DFT results

We ran PBE+D3(BJ) on a nanosheet of Ga₂SbAs (space group P4mm) (2-layer slab) and found that its energy of cleavage is 0.7 J m⁻². When alpha-PbO2 (space group Pbcn) (+2% biaxial strain in the (100) plane, other dimensions held) is calculated with TPSS, the calculated energy gap is 0.0 eV. In the lab, unstrained PbO2 (β, P42/mnm) shows an optical gap of 1.7 eV. When rhombohedral PbZrO₃ (space group R3m) is calculated with DFT (LDA), the formation energy is -2.8 eV/atom. When BaIn2 (space group Imma) is calculated with DFT-r2SCAN, the magnetic moment is 0.0 Bohr magnetons per atom. We ran DFT-HSE06 on Rb2NaYbF6 (space group Fm-3m) and found that its maximum magnetic moment on an individual atom is 0.98 Bohr magnetons, its magnetization is 0.07 T and its energy advantage of parallel spin alignment over the best alternative arrangement is 0.0 meV per magnetic atom. We ran DD-RSH-CAM on ScHS (space group P63/mmc) and found that its calculated excess of the smallest direct bandgap over the fundamental bandgap at the DD-RSH-CAM level is 0.00 eV. When a sheet of HfSnS2Se2 (space group Pm) (1 layer) is calculated with optB88-vdW, the energy of cleavage is 0.4 J m⁻². We ran DFT-PBEsol on Hf3VN4 (space group Pm-3m) (remark: not the ground state) and found that its bulk modulus B0 is 273 GPa.